Computed values

Task: estimate the r2SCAN+SOC result for CsNaTiSe3 (Cmcm).
Answer: valence spin splitting 0.00 meV, valence spin splitting coefficient α 0.00 eV Å, conduction spin splitting 0.00 meV and conduction spin splitting coefficient α 0.00 eV Å

Task: estimate the r2SCAN+SOC result for KBiGeO4 (P21/m).
Answer: valence spin splitting 0.00 meV, valence spin splitting coefficient α 0.00 eV Å, conduction spin splitting 0.00 meV and conduction spin splitting coefficient α 0.00 eV Å

Task: estimate the r2SCAN+SOC result for CaMo2O7 (P21).
Answer: valence spin splitting 2 meV and conduction spin splitting 20 meV

Q: What does r2SCAN+SOC give for Na3TaSe3S (R3m)?
A: The valence spin splitting is 5 meV, the valence spin splitting coefficient α is 0.08 eV Å, the conduction spin splitting is 7 meV and the conduction spin splitting coefficient α is 0.11 eV Å.

Task: estimate the r2SCAN+SOC result for C9H10O3 (P2_1).
Answer: valence spin splitting 0.00 meV and conduction spin splitting 0.00 meV

Q: What does r2SCAN+SOC give for K5LiGe2O7 (P2_1/c)?
A: The valence spin splitting is 0.00 meV, the valence spin splitting coefficient α is 0.00 eV Å, the conduction spin splitting is 0.00 meV and the conduction spin splitting coefficient α is 0.00 eV Å.

Q: What does r2SCAN+SOC give for KBiF6 (P42/mcm)?
A: The valence spin splitting is 0.00 meV, the valence spin splitting coefficient α is 0.00 eV Å, the conduction spin splitting is 0.00 meV and the conduction spin splitting coefficient α is 0.00 eV Å.

Q: What does r2SCAN+SOC give for CsHS3 (P2_1)?
A: The valence spin splitting is 9 meV, the conduction spin splitting is 0.00 meV and the conduction spin splitting coefficient α is 0.06 eV Å.

Q: What does r2SCAN+SOC give for TlMgGaO4 (R3m)?
A: The valence spin splitting is 1 meV, the valence spin splitting coefficient α is 0.07 eV Å, the conduction spin splitting is 0.00 meV and the conduction spin splitting coefficient α is 0.05 eV Å.

Q: What does r2SCAN+SOC give for Sc2CF2 (P-3m1)?
A: The valence spin splitting is 0.00 meV, the valence spin splitting coefficient α is 0.00 eV Å, the conduction spin splitting is 0.00 meV and the conduction spin splitting coefficient α is 0.00 eV Å.

Q: What does r2SCAN+SOC give for BaSiF (R-3m)?
A: The valence spin splitting is 0.00 meV, the valence spin splitting coefficient α is 0.00 eV Å, the conduction spin splitting is 0.00 meV and the conduction spin splitting coefficient α is 0.00 eV Å.

Q: What does r2SCAN+SOC give for Ba3NF3 (P21/m)?
A: The valence spin splitting is 0.00 meV, the valence spin splitting coefficient α is 0.00 eV Å, the conduction spin splitting is 0.00 meV and the conduction spin splitting coefficient α is 0.00 eV Å.